Simulation summary

crystal, theory, volume of the unit cell (12 atoms) [Å³]
half-Heusler ZrPtSn, vdW-DF3-opt2, 258.6